DFT results

The v_In defect in orthorhombic InAsS3 (Cmc2_1, orthorhombic) was studied in HSE06, where its (3+/2+) level relative to the valence band maximum equals 0.15 eV, its (3+/2+) level's depth below the conduction band minimum equals 1.35 eV, its (2+/1+) level relative to the valence band maximum equals 0.52 eV, its (2+/1+) level's depth below the conduction band minimum equals 0.97 eV, its (1+/3−) level relative to the valence band maximum equals 0.60 eV and its (1+/3−) level's depth below the conduction band minimum equals 0.89 eV.
Gd on Sr's site in SrAu2O4 (I41/a) was studied in HSE06 (remark: further charges may be stable; 4f levels left out), where its (1+/0) level relative to the valence band maximum equals 2.70 eV and its (1+/0) level's depth below the conduction band minimum equals 0.55 eV.
Within HSE06, the F_S defect in monoclinic strontium yttrium silver sulfide Sr2YAg5S6 (C2/m, monoclinic) (Wyckoff 4i, at 0.4 0 0.27 in direct coordinates) is found to have a (1+/1−) level relative to the valence band maximum of 1.48 eV and a (1+/1−) level's depth below the conduction band minimum of 0.81 eV.
The Mo_i defect in zinc-blende CdS (F-43m, cubic) was studied in DD-RSH-CAM (remark: further charges may be stable), where its (2+/1+) level relative to the valence band maximum equals 1.77 eV and its (2+/1+) level's depth below the conduction band minimum equals 0.91 eV.
Within r²SCAN+rVV10 with HSE06 band edges, S vacancy in HfSnS3 (Pnma) (site 4c at 0.27 0.25 0.22) (remark: further charges may be stable) is found to have a (2+/1+) level relative to the valence band maximum of 0.68 eV, a (2+/1+) level's depth below the conduction band minimum of 0.99 eV, a (1+/0) level relative to the valence band maximum of 0.95 eV and a (1+/0) level's depth below the conduction band minimum of 0.72 eV.
Within r²SCAN with HSE06 band edges, the Li_Zn defect in wurtzstannite Cu2ZnSiSe4 is found to have a (0/1−) level relative to the valence band maximum of 0.07 eV and a (0/1−) level's depth below the conduction band minimum of 1.60 eV.
Within r²SCAN+rVV10 with HSE06 band edges, the H_i defect in tetragonal magnesium zinc telluride MgZnTe2 (P-4m2, tetragonal) is found to have a (1+/1−) level relative to the valence band maximum of 1.14 eV and a (1+/1−) level's depth below the conduction band minimum of 1.41 eV.
Within HSE06, the Ta_i defect in M-YTaO4 (remark: further charges may be stable) is found to have a (0/1−) level relative to the valence band maximum of 4.73 eV and a (0/1−) level's depth below the conduction band minimum of 0.99 eV.
Within HSE06, the v_Ge defect in clinopyroxene CaZnGe2O6 is found to have a (2+/0) level relative to the valence band maximum of 1.18 eV, a (2+/0) level's depth below the conduction band minimum of 3.32 eV, a (0/1−) level relative to the valence band maximum of 2.29 eV and a (0/1−) level's depth below the conduction band minimum of 2.22 eV.
F_O–Mg_Sc in C-type Sc2O3 was studied in HSE06 (remark: a level of F_O–Mg_Sc(-2) may be missing), where its (0/2−) level relative to the valence band maximum equals 5.61 eV and its (0/2−) level's depth below the conduction band minimum equals 0.09 eV.
The v_Sn defect in orthorhombic calcium tin oxide Ca2SnO4 (Imma, orthorhombic) was studied in r²SCAN with HSE06 band edges (remark: further charges may be stable), where its (2+/1+) level relative to the valence band maximum equals 0.88 eV, its (2+/1+) level's depth below the conduction band minimum equals 2.86 eV, its (1+/0) level relative to the valence band maximum equals 0.98 eV, its (1+/0) level's depth below the conduction band minimum equals 2.76 eV, its (0/1−) level relative to the valence band maximum equals 1.65 eV and its (0/1−) level's depth below the conduction band minimum equals 2.09 eV.
The S_Mo defect in orthorhombic tungsten molybdenum sulfide WMoS4 (Cmm2, orthorhombic) was studied in HSE06, where its (0/1−) level relative to the valence band maximum equals 0.78 eV, its (0/1−) level's depth below the conduction band minimum equals 0.75 eV, its (1−/2−) level relative to the valence band maximum equals 1.35 eV and its (1−/2−) level's depth below the conduction band minimum equals 0.18 eV.
La on Ca's site in CaBi2HfO6 (R3) was studied in HSE06, where its (1+/1−) level relative to the valence band maximum equals 3.13 eV and its (1+/1−) level's depth below the conduction band minimum equals 1.16 eV.
As_Ge–H_i in rutile GeO2 was studied in r2SCAN, where its (2+/0) level relative to the valence band maximum equals 2.07 eV.
Within r²SCAN+rVV10 with HSE06 band edges, Al on Mg's site in MgZn2Te3 (Cc) is found to have a (1+/1−) level relative to the valence band maximum of 2.34 eV and a (1+/1−) level's depth below the conduction band minimum of 0.24 eV.
Within HSE06, a Nd-for-Ag substitution in silver molybdenum oxide Ag6Mo10O33 (P-1, triclinic) (Wyckoff site 2i, x = 0.16, y = 0.48, z = 0.21) (remark: further charges may be stable; 4f levels left out) is found to have a (2+/1+) level relative to the valence band maximum of 2.29 eV and a (2+/1+) level's depth below the conduction band minimum of 0.83 eV.